F8Np2O (Immm); r²SCAN+rVV10; energy offset ΔE to the next same-spin valence band 0.00 eV
CmZn3As3 (R-3); r²SCAN; energy offset ΔE to the next same-spin valence band 0.00 eV
V9Sb7O32 (P-1); r²SCAN+U; energy offset ΔE to the next same-spin valence band 0.01 eV
AlCrIrO6 (P42nm); r²SCAN+U; energy offset ΔE to the next same-spin valence band 0.12 eV
Cs2FeTe2 (Ibam); r²SCAN+rVV10; energy offset ΔE to the next same-spin valence band 0.00 eV
RbBa2OsO5 (Immm); r²SCAN; energy offset ΔE to the next same-spin valence band 0.00 eV
Er6IrI10 (P-1); r²SCAN+rVV10; energy offset ΔE to the next same-spin valence band 0.11 eV
BaCaCl8Mn2 (P-3); r²SCAN+U+rVV10; energy offset ΔE to the next same-spin valence band 0.00 eV
MgV4O9 (P4/n); r²SCAN+U; energy offset ΔE to the next same-spin valence band 0.00 eV
Mg14MnO16Ti (Pmmm); r²SCAN+U; energy offset ΔE to the next same-spin valence band 0.00 eV
Ca7IrN6 (Ibam); r²SCAN; energy offset ΔE to the next same-spin valence band 0.00 eV
F6HgMgNi (P-31c); r²SCAN+U; energy offset ΔE to the next same-spin valence band 0.00 eV
BaCoO5Y2 (Pnma); r²SCAN+U; energy offset ΔE to the next same-spin valence band 0.00 eV
Ca2O6TaW (R3); r²SCAN+U; energy offset ΔE to the next same-spin valence band 0.01 eV
ZnMnF5 (P21/c); r²SCAN+U; energy offset ΔE to the next same-spin valence band 0.00 eV
F8Pd2Sr (C2/m); r²SCAN; energy offset ΔE to the next same-spin valence band 0.00 eV